Calculated properties

C3Si5 (P-4m2, tetragonal)
functional: PBEsol
remark: doubtful
density of states within about 0.2 eV of the Fermi energy: 0.291 states/eV per atom

Ta3Ir (Pm-3n)
functional: TPSS
density of states within about 0.2 eV of the Fermi energy: 0.408 states/eV per atom

BaSiZn (P63/mmc, hexagonal)
functional: PBEsol+U
density of states within about 0.2 eV of the Fermi energy: 0.338 states/eV per atom

Ni2YZn (Pmma, orthorhombic), sheared by +1.2% between the [100] and [001] axes
functional: PBEsol
density of states within about 0.2 eV of the Fermi energy: 0.702 states/eV per atom
E_strain: 0.110 meV per atom
shear stress τ: 0.212 GPa

SrAu2Zn (R-3m), on the lattice of SrRh2Zn
functional: r2SCAN
density of states within about 0.2 eV of the Fermi energy: 0.368 states/eV per atom
average Fermi velocity: 8.250 10⁵ m/s
orientationally averaged unscreened plasma frequency: 6.082 eV
ab-plane unscreened plasma frequency: 7.037 eV
intraband plasma energy for polarisation parallel to the c axis: 3.457 eV
direction-averaged ρλ: 13.29 10⁻¹⁶ Ω m²

MgRh2Y2 (Immm, orthorhombic), external pressure of 1.5 GPa
functional: PBEsol
density of states within about 0.2 eV of the Fermi energy: 0.532 states/eV per atom

Al5Ni2Ti (Cm, monoclinic)
functional: HSE12s
density of states within about 0.2 eV of the Fermi energy: 0.297 states/eV per atom

CuNiSr2 (P63/mmc, hexagonal)
functional: r2SCAN+rVV10
density of states within about 0.2 eV of the Fermi energy: 0.750 states/eV per atom